{"formula": "wurtzite CuH", "case": "(0001) biaxial strain, ε∥ = +2.4%, ε⊥ = 0", "xc": "TPSS", "harmonic average of the effective mass of holes over crystal directions [m_e]": 0.511}
{"formula": "ordered Na1.5Li0.5ZrSe3", "sg": "C2/m, no. 12", "xc": "DFT (r2SCAN)", "harmonic average of the effective mass of holes over crystal directions [m_e]": 0.512, "highest zone-center phonon frequency of the computed cell [cm⁻¹]": 295.2, "mixing energy relative to Na2ZrSe3 and Li2ZrSe3 in the C2/m structure [meV per atom]": 6.953}
{"formula": "KAlF2Cl2", "sg": "P4/mmm", "xc": "DFT (r2SCAN)", "harmonic average of the effective mass of holes over crystal directions [m_e]": 1.441}
{"formula": "AlCd2LiTe4", "sg": "I-42m, no. 121", "xc": "AM05", "harmonic average of the effective mass of holes over crystal directions [m_e]": 0.323}
{"formula": "ordered SrSnSe1.5S0.5", "sg": "Cm, no. 8", "xc": "AM05", "harmonic average of the effective mass of holes over crystal directions [m_e]": 0.142}
{"formula": "B4AsP3", "sg": "Cm, no. 8", "xc": "mBJ", "harmonic average of the effective mass of holes over crystal directions [m_e]": 0.376}
{"formula": "HfAl2ZnN4", "sg": "I-42m, no. 121", "xc": "BEEF-vdW", "remark": "doubtful", "harmonic average of the effective mass of holes over crystal directions [m_e]": 2.229}
{"formula": "Cs3Au2I", "sg": "C2/c", "xc": "WC", "remark": "doubtful", "harmonic average of the effective mass of holes over crystal directions [m_e]": 1.327}
{"formula": "ordered Ba0.25Sr0.5Ca0.25O", "sg": "Cmmm, no. 65", "xc": "SCAN+rVV10", "harmonic average of the effective mass of holes over crystal directions [m_e]": 1.087, "mixing energy relative to BaSr3O4 and BaCa3O4 in the Cmmm structure [meV per atom]": -3.562}
{"formula": "PtHf2S3Se3", "sg": "Cm, no. 8", "case": "two-dimensional structure, 1-layer-thick film", "xc": "rVV10", "harmonic average of the effective mass of holes over crystal directions [m_e]": 0.279}
{"formula": "BiNa3S4", "sg": "I-43m, no. 217", "xc": "DFT (r2SCAN)", "harmonic average of the effective mass of holes over crystal directions [m_e]": 0.996}
{"formula": "SnCdRbCsCl6", "sg": "R3, no. 146", "xc": "vdW-DF3-opt2", "harmonic average of the effective mass of holes over crystal directions [m_e]": 0.699}
{"formula": "AgRb5O2Te", "sg": "P4/mmm, no. 123", "xc": "DFT-PBEsol", "remark": "doubtful", "harmonic average of the effective mass of holes over crystal directions [m_e]": 1.891}
{"formula": "K2CaBr4", "sg": "I4/mmm", "xc": "DFT-PBEsol", "harmonic average of the effective mass of holes over crystal directions [m_e]": 1.774}
{"formula": "InKCl4", "sg": "I-4, no. 82", "xc": "AK13", "harmonic average of the effective mass of holes over crystal directions [m_e]": 2.486}
{"formula": "TiLuNO2", "sg": "I2_12_12_1, no. 24", "xc": "DFT-PBEsol", "harmonic average of the effective mass of holes over crystal directions [m_e]": 0.831}
{"formula": "Ba2SH2", "sg": "P-3m1, no. 164", "xc": "DFT (r2SCAN)", "harmonic average of the effective mass of holes over crystal directions [m_e]": 0.722}
{"formula": "Zn2Sb2O7", "sg": "C2/m, no. 12", "case": "uniaxial [001] strain of +1.2%", "xc": "DFT (r2SCAN)", "harmonic average of the effective mass of holes over crystal directions [m_e]": 2.835, "strain energy [meV per atom]": -0.078, "applied uniaxial stress (σ > 0 for tension) [GPa]": 0.460}
{"formula": "LiPbIrH6", "sg": "F-43m", "xc": "DFT-PBEsol", "remark": "doubtful", "harmonic average of the effective mass of holes over crystal directions [m_e]": 1.808}
{"formula": "C11H15CuCl2N2O2", "sg": "P1, no. 1", "xc": "rVV10", "remark": "doubtful: the cell isn't fully relaxed", "harmonic average of the effective mass of holes over crystal directions [m_e]": 3.327}
{"formula": "YSeCl", "sg": "Pmmn, no. 59", "xc": "DFT (r2SCAN)", "remark": "doubtful", "harmonic average of the effective mass of holes over crystal directions [m_e]": 0.726}
{"formula": "C4H9PO4Se", "sg": "Pc, no. 7", "xc": "rVV10", "harmonic average of the effective mass of holes over crystal directions [m_e]": 1.436}
{"formula": "Te2O2SeS", "sg": "Pm, no. 6", "xc": "TASK", "harmonic average of the effective mass of holes over crystal directions [m_e]": 0.988, "median of the optical transition energies [eV]": 5.142}
{"formula": "HgPb3Se3Te", "sg": "R3m", "xc": "r2SCAN+SOC", "harmonic average of the effective mass of holes over crystal directions [m_e]": 0.597}